Computed values

| Crystal | Space group | Functional | Remark | Total spin moment [μB per formula unit] |
|---|---|---|---|---|
| NiGa2S4 | I-4 | LDA | another spin order may be lower | 1.99 |
| BaCeN2 | P4/nmm | BEEF-vdW | - | 0.00 |
| CaCoF5 | Immm | GGA-PBEsol | doubtful: it relaxed to a cell whose proportions differ from the given one's by over 8% | 0.00 |
| PtPb2 | Pnnm | r²SCAN | - | 0.00 |